Nb2BaRa2O8 (space group C2/c, #15), (20-1) surface
functional: r2SCAN meta-GGA
specific surface energy: 0.56 J/m²

Be4CsP3 (space group P4/mmm, #123), -1% axial strain in the [100] direction
functional: MACE-MPA-0 (machine-learned potential)
ΔE vs. the undeformed cell: 0.716 meV per atom
uniaxial stress (tension positive): -1.361 GPa

CeTl2NaI6 (space group R3, #146)
functional: HSE06 hybrid DFT
calculated E_g (direct): 3.96 eV

InAg3La2 (space group Fmmm, #69)
functional: r2SCAN meta-GGA
minimum Ag–Ag interatomic distance: 2.82 Å
distance between the nearest silver and indium atoms: 2.83 Å
distance between the nearest lanthanum and silver atoms: 3.32 Å

CuSrSbOSe2 (space group P21/m, #11), for T = 300 K
functional: r2SCAN meta-GGA
intragranular κ_lat along the a axis (grain size 100 nm): 0.76 W/mK
b-axis lattice thermal conductivity of a single 100 nm grain: 1.2 W/mK
intragrain lattice thermal conductivity along c for a grain size of 100 nm: 0.61 W/mK

Rb2CaThS4 (space group P2/m)
functional: r2SCAN+rVV10
m_e* along b: 0.56 m_0
effective mass of electrons in the [101] direction: 0.61 m_0
electron m* at 6° relative to [10−1]: 2.8 m_0

Cu2IrNi (space group P4mm, #99)
functional: r2SCAN meta-GGA
occupation n_3d per Ni atom: 8.8
centroid of the occupied Ni 3d PDOS (E_F = 0): -2.16 eV
occupation n_5d per Ir atom: 8.0
centroid of the occupied Ir 5d PDOS (E_F = 0): -3.46 eV
occupation n_3d per Cu atom: 9.8
centroid of the occupied Cu 3d PDOS (E_F = 0): -2.87 eV

ScPdSb(100) (F-43m)/Xe(100) (Fm-3m), coincidence cell 4
functional: r2SCAN+rVV10
W_sep: 0.326 J/m²
minimum interfacial distance: 3.11 Å
interfacial dipole: 1.11 eV

Pt5Ge (space group C2/m, #12)
functional: r2SCAN meta-GGA
average QTAIM charge of Pt: -0.16 e
average QTAIM charge of Ge: 0.81 e

Ga4ZnAg4 (space group I4/mmm, #139)
functional: r2SCAN meta-GGA
mean atomic volume: 16.7 Å³/atom

HgBr2 (space group Pa-3, #205)
functional: r2SCAN+rVV10
net magnetization: 0.00 μB/atom

Cs2CrF4 (space group I4/mmm)
functional: HSEsol
remark: not the ground state
max. Γ phonon freq. (computed cell): 457.6 cm⁻¹
maximum local spin moment: 3.306 Bohr magnetons

In2CdGeAs4 (space group I-42m, #121), vanadium substituting for In, in the growth limit that most favours this defect
functional: r2SCAN+rVV10 with HSE06 band edges
midgap formation energy: 1.03 eV

PbSiC2 (space group Pmm2, #25), at 2 GPa
functional: r2SCAN+rVV10
remark: doubtful
⟨v_F⟩: 7.412 10⁵ m/s

Sn2GeF6 (space group P-1, #2), electron transport
functional: r2SCAN+SOC
Seebeck coefficient S at room temperature and doping concentration 1e+18 cm⁻³: -528 uV/K
Seebeck coefficient S at room temperature and doping concentration 1e+19 cm⁻³: -332 uV/K
Seebeck coefficient S at room temperature and doping concentration 1e+20 cm⁻³: -152 uV/K
Seebeck coefficient S at room temperature and doping concentration 1e+21 cm⁻³: -50 uV/K

Ni2Hf2P3 (space group C2/m, #12)
functional: r2SCAN meta-GGA
ρ_calc: 9.15 g cm⁻³
signed distance to the hull of all other phases (positive above): 36 meV per atom
energy of cohesion: 5.68 eV per atom
density of states at the Fermi level: 0.37 per eV per atom

Cu2ScY (space group Amm2, #38)
functional: r2SCAN meta-GGA
resistivity–mean free path product along the worst axis: 18.6 ×10⁻¹⁶ Ω m²

Al4Ir2NiLa (space group R-3m, #166)
functional: r2SCAN meta-GGA
lightness (L*): 78
colour parameter a*: -1
b* value: 6
C*_ab: 6

CsSnF3 (space group Pnma)
functional: r2SCAN meta-GGA
elastic constant C44: 5.6 GPa
elastic constant C55: 5.5 GPa
elastic constant C66: 10.5 GPa

InGaZnO4 (space group P2/m), N on O's site next to Zn on Ga's site, an ordered alloy
functional: HSE06 hybrid DFT
remark: the host may rearrange around N_O–Zn_Ga(+2)
metastable (2+/+) thermodynamic transition level above the valence band edge: 1.61 eV
metastable (2+/+) thermodynamic transition level below the conduction band edge: 1.37 eV

C10H9ClCuN2O5 (space group C2/m, #12)
functional: r2SCAN+rVV10
occupation n_2p per N atom: 3.4
centre of gravity of the occupied N 2p states with respect to the top of the valence band: -5.40 eV
occupation n_1s per H atom: 0.6
centre of gravity of the occupied H 1s states with respect to the top of the valence band: -6.51 eV
occupation n_3d per Cu atom: 9.2
centre of gravity of the occupied Cu 3d states with respect to the top of the valence band: -2.26 eV

GaVF6 (space group R-3, #148)
functional: DFT-LDA
remark: doubtful: it relaxed to a cell whose proportions differ from the given one's by over 8%
lowest zone-centre optic mode frequency (negative when imaginary): 167.7 cm⁻¹

Ir2GaBiS6 (space group P21/m, #11), Si substituting for Ga (Si_Ga), in the growth limit that most favours this defect
functional: r2SCAN with HSE06 band edges
formation energy at the VBM for charge state +1: -0.18 eV
formation energy at the VBM for charge state 0: 1.42 eV
formation energy at the VBM for charge state -1: 3.04 eV

ZnFe2Zr8 (space group C2/m, #12)
functional: r2SCAN meta-GGA
elastic constant C11: 137 GPa
elastic constant C12: 77.4 GPa
elastic constant C13: 60.9 GPa
elastic constant C22: 125 GPa
elastic constant C23: 69.7 GPa
elastic constant C33: 150 GPa

Mo2RuTe4 (space group P-1, #2)
functional: r2SCAN+rVV10
ratio of bulk to shear moduli (K/G): 1.75
longitudinal elastic wave velocity (v_l): 3.30 km s⁻¹
transverse wave speed c_T: 1.88 km s⁻¹
v_m: 2.09 km s⁻¹
Debye temperature (Θ_D): 212 K
amorphous limit of the lattice thermal conductivity: 0.46 W/mK

MnP-type CoP, (011) surface, outermost layer P, subsurface Co
functional: r2SCAN meta-GGA
surface relaxation Δz of the outer P atoms (relative to the slab center, outward positive): -0.07 Å

Ga2SrAs2 (space group P2/m, #10), (001) surface, outermost layer Ga, subsurface As and Sr, from the bulk band edges
functional: HSE06 hybrid DFT
E_vac − E_CBM: 2.81 eV

WS2(0001) (P63/mmc)/SrAl4O7(110) (C2/c)
functional: r2SCAN+rVV10
W_sep: 0.42 J/m²
minimum interfacial distance: 2.58 Å
interfacial dipole: -0.27 eV

In5As4Sb (space group R3m), at 1 GPa
functional: r2SCAN+D4+SOC
mean atomic volume: 29.0 Å³/atom

C9H5N (space group P-1, #2)
functional: r2SCAN+rVV10
principal component of the electric field gradient at the nitrogen site: -9.48 ×10²¹ V/m²
N quadrupolar asymmetry parameter η_Q: 0.31
N quadrupolar coupling magnitude: 4.68 MHz
highest pure quadrupole resonance frequency of nitrogen: 3.88 MHz

Ni3C (space group P6322)
functional: r2SCAN meta-GGA
average atomic basin volume of nickel from Bader analysis: 10.2 Å³
average atomic basin volume of carbon from Bader analysis: 7.6 Å³

Zn3RhBa (space group Imma, #74)
functional: r2SCAN meta-GGA
lightness (L*): 72
colour parameter a*: -3
b* value: 7
C*_ab: 8